Simulation summary

formula & symmetry & theory & result \\
\hline
C₄H₁₄F₂CoN₂O₆ & No. 14 & HSE06 & unit cell volume 508.7 Å³; number of formula units Z 2 \\
RbSnGeSbTe & No. 77 & HSE06 & unit cell volume 722.4 Å³; number of atoms in the cell 20 \\
B2 CoAl & - & BLYP & unit cell volume 24.15 Å³; number of atoms in the cell 2; volume per atom 12.07 Å³ \\
As₂S₃ & No. 161 & r²SCAN+rVV10 & unit cell volume (hexagonal axes) 772.8 Å³; number of formula units Z 6 \\
CaYP₂ & No. 166 & r2SCAN & unit cell volume (hexagonal axes) 287.0 Å³; number of formula units Z 3 \\
SrNb2O5 & Cmmm & HISS & unit cell volume (16 atoms) 194.2 Å³; volume per atom 12.14 Å³ \\
Hf6RuAl2 & P-62m & r2SCAN & unit cell volume (9 atoms) 178.8 Å³ \\
Rb₂Nb₃Br₉ & No. 12 & r²SCAN+rVV10 & unit cell volume 1679 Å³; number of atoms in the cell 56 \\
Mg₄LaZn₃ & No. 123 & HSE06 & unit cell volume (Z = 1) 183.7 Å³ \\
KCP & Cc & r2SCAN & unit cell volume 366.4 Å³; number of atoms in the cell 12 \\
Pt₃PdSi₄ & No. 6 & PBEsol & unit cell volume 118.4 Å³; number of formula units Z 1; volume per atom 14.80 Å³ \\
Fr₂AuBr₇ & No. 139 & r²SCAN+rVV10 & unit cell volume 726.2 Å³; number of atoms in the cell 20 \\